formula	symmetry	case	functional	remark	result
NaBeBi	P63/mmc	-	DFT-PBEsol	-	orientationally averaged effective hole mass (harmonic average) 0.153 m_e; Hill shear modulus 22.31 GPa; VRH-averaged elastic modulus E 54.30 GPa; elastic modulus C11 110.0 GPa; elastic modulus C12 29.51 GPa
monoclinic SrPb2SnTe3S	Pm	+2% strain applied along the [100] axis	DFT (r2SCAN)	doubtful	orientationally averaged effective hole mass (harmonic average) 0.160 m_e
hexagonal gold monocyanide	P6mm	-	DFT (r2SCAN)	doubtful	orientationally averaged effective hole mass (harmonic average) 2.206 m_e
orthorhombic SbN2F5	Immm	-	PBEsol+D3	doubtful: it relaxed to a cell whose proportions differ from the given one's by over 8%	orientationally averaged effective hole mass (harmonic average) 4.687 m_e
RbCu2Cl2I	P21/m	-	DFT-PBEsol	doubtful	orientationally averaged effective hole mass (harmonic average) 2.409 m_e
rhombohedral magnesium aluminium oxide	R3m	-3.6% strain applied along the [11-20] axis	DFT (r2SCAN)	doubtful	orientationally averaged effective hole mass (harmonic average) 1.806 m_e
trigonal HfSn4Se10	P-3m1	biaxial ε∥ = +1%, (0001) plane	r²SCAN+rVV10	-	orientationally averaged effective hole mass (harmonic average) 0.737 m_e
PbTi2SiO6	Fm-3m	at 8 GPa	DFT-PBEsol	-	orientationally averaged effective hole mass (harmonic average) 0.364 m_e
alpha-KrF2	I4/mmm	at 1 GPa	HSE06+D3	doubtful	orientationally averaged effective hole mass (harmonic average) 3.148 m_e
Ba2SrW2O9	R-3m	-	SOGGA11	doubtful	orientationally averaged effective hole mass (harmonic average) 1.776 m_e
tetragonal KLi2SbS4	I-42m	-	r²SCAN+D3(BJ)	-	orientationally averaged effective hole mass (harmonic average) 2.063 m_e; Γ-point frequency of the computational cell's topmost phonon branch 388.9 cm-1
monoclinic C9H9ClO3	P2_1	external pressure of 1 GPa	r²SCAN+D3(BJ)	-	orientationally averaged effective hole mass (harmonic average) 2.247 m_e
orthorhombic Pb3ZnSTe3	Amm2	-	r²SCAN+rVV10+SOC	-	orientationally averaged effective hole mass (harmonic average) 0.439 m_e
monoclinic InPS	C2/m	-	PBEsol+D3(BJ)	-	orientationally averaged effective hole mass (harmonic average) 0.943 m_e
tetragonal Tl3SeO4F	I4/mcm	-	DFT (r2SCAN)	-	orientationally averaged effective hole mass (harmonic average) 0.874 m_e
CaBi2ZrO6	R-3	-	vdW-DF-cx+U+SOC	-	orientationally averaged effective hole mass (harmonic average) 1.423 m_e
Cd2Al2Se3Te2	P-3m1	-	r²SCAN+D3(BJ)	doubtful: two programs disagree under rVV10	orientationally averaged effective hole mass (harmonic average) 0.692 m_e
trigonal MnSnCl6	P312	-	DFT-PBEsol	not the ground state; doubtful	orientationally averaged effective hole mass (harmonic average) 0.945 m_e
AgBGeO4	I-4	-	HLE17	doubtful	orientationally averaged effective hole mass (harmonic average) 2.684 m_e
trigonal tristrontium diarsenide	P-3m1	-	DFT (r2SCAN)	doubtful: it relaxed to a cell whose proportions differ from the given one's by over 8%	orientationally averaged effective hole mass (harmonic average) 0.488 m_e; Hill shear modulus 12.58 GPa; VRH-averaged elastic modulus E 32.58 GPa; elastic modulus C11 65.35 GPa; elastic modulus C12 30.62 GPa
monoclinic GaNBr	C2/m	-	MVS	-	orientationally averaged effective hole mass (harmonic average) 0.632 m_e
tetragonal LaScOSe2	P4/nmm	constrained to the LaInOSe2 lattice	MGGAC	-	orientationally averaged effective hole mass (harmonic average) 0.709 m_e
orthorhombic MgHg2S2Se	Cmc2_1	-	DFT-PBEsol	-	orientationally averaged effective hole mass (harmonic average) 0.259 m_e
monoclinic GaClBrI	P2_1/m	-	DFT (LDA)	doubtful	orientationally averaged effective hole mass (harmonic average) 1.853 m_e
rhombohedral CaMgO4	R-3	P-1 ordered phase, 50% dissimilar pairs	TM	-	orientationally averaged effective hole mass (harmonic average) 1.963 m_e
MgVO3	Cmcm	-	LDA+U	doubtful	orientationally averaged effective hole mass (harmonic average) 6.022 m_e
rhombohedral CuCNSe	R3m	-	DFT-PBEsol	-	orientationally averaged effective hole mass (harmonic average) 0.466 m_e; Hill shear modulus 15.25 GPa; VRH-averaged elastic modulus E 41.37 GPa; elastic modulus C11 53.99 GPa; elastic modulus C12 30.87 GPa; elastic modulus C13 31.85 GPa
rhombohedral Pb2Ge2S3Se	R-3m	-	AK13	-	orientationally averaged effective hole mass (harmonic average) 0.139 m_e
ThSF2	Pmmn	-	DFT (r2SCAN)	-	orientationally averaged effective hole mass (harmonic average) 0.610 m_e; Hill shear modulus 51.06 GPa; VRH-averaged elastic modulus E 134.9 GPa; Poisson's ratio from the Hill-averaged bulk and shear moduli 0.321; polycrystalline longitudinal elastic wave velocity vl 5.006 km s⁻¹
monoclinic HfZrSn2S8	C2/m	biaxial ε∥ = +2.4%, (001) plane	DFT (r2SCAN)	doubtful	orientationally averaged effective hole mass (harmonic average) 0.467 m_e
trigonal ScBiO3	P-3m1	-	DFT-PBEsol	-	orientationally averaged effective hole mass (harmonic average) 0.931 m_e
SnGeBi2Te5	R3m	-	rVV10	doubtful: the gap is so narrow that the bands may be inverted	orientationally averaged effective hole mass (harmonic average) 0.390 m_e